First-principles data

At the DFT-r2SCAN level, rhombohedral SrMgAg$_{4}$Sn$_{2}$ [R-3m, #166] shows a formation energy relative to the convex hull of 92 meV/atom, a cohesive energy (E$_{coh}$) of 2.89 eV/atom, an electronic DOS g(E$_{F}$) of 0.25 per eV per atom, a bare linear specific-heat coefficient γ$_{b}$ of 4.80 mJ/(mol K²), a calculated density of 7.22 g/cm³ and a formation energy per atom including spin-orbit coupling of -0.206 eV/atom.